Computed values

wurtzite cadmium telluride by DFT-PBEsol → lowest optical phonon frequency at Γ (imaginary shown as negative) 27.03 cm-1
In4P3As [P3m1], [0001] axis strained by +2.4%, remaining dimensions unchanged by GFN1-xTB (tight binding) → lowest optical phonon frequency at Γ (imaginary shown as negative) 32.68 cm-1
CuRhF4 [Cmmm] by r²SCAN+D3(BJ) → lowest optical phonon frequency at Γ (imaginary shown as negative) -59.69 cm-1
YIrP2 [I-4m2] by PET-OMat-S (machine-learned potential) → lowest optical phonon frequency at Γ (imaginary shown as negative) 98.10 cm-1
MgIrRhAl [F-43m] by DFT-r2SCAN → lowest optical phonon frequency at Γ (imaginary shown as negative) 181.0 cm-1, electron-phonon coupling strength λ 0.107, electronic mean free path at T = 300 K 46.39 nm
manganese orthovanadate [P-1] by CHGNet 0.3.0 (machine-learned potential) → lowest optical phonon frequency at Γ (imaginary shown as negative) -46.67 cm-1
Mg2WAu3 [P4/mmm] by SOGGA → lowest optical phonon frequency at Γ (imaginary shown as negative) 53.72 cm-1
Zn2InSb2 [P-3m1] by DFT-PBEsol → lowest optical phonon frequency at Γ (imaginary shown as negative) 37.28 cm-1
WGe [P4/nmm] by PET-MAD-S 1.6 (machine-learned potential) → lowest optical phonon frequency at Γ (imaginary shown as negative) 128.5 cm-1
Pb2CdS2Se [Cm], (001)-plane biaxial strain: +3% by DFT-PBEsol → lowest optical phonon frequency at Γ (imaginary shown as negative) 32.98 cm-1
Ga2PSb [R3m], (0001)-plane biaxial strain: +2.4% by BEEF-vdW → lowest optical phonon frequency at Γ (imaginary shown as negative) 28.98 cm-1
Zn4SnTe5 [R-3m] by DFT-PBEsol → lowest optical phonon frequency at Γ (imaginary shown as negative) 26.20 cm-1
Na2InYIBr5 [P1], with the lattice vectors of Na2InSbIBr5 by DFT-PBEsol → lowest optical phonon frequency at Γ (imaginary shown as negative) 34.63 cm-1, ε_∞ (isotropic average) 3.866, n_avg (long-wavelength limit, mean over directions) 1.966
LaTaC2 [R-3m] by PET-OMat-S (machine-learned potential) → lowest optical phonon frequency at Γ (imaginary shown as negative) 97.38 cm-1
CsAuC2 [P4/mmm] by DFT-r2SCAN → lowest optical phonon frequency at Γ (imaginary shown as negative) 20.31 cm-1
InGaB2N4 [Amm2] by DFT-HSE06 → lowest optical phonon frequency at Γ (imaginary shown as negative) 124.6 cm-1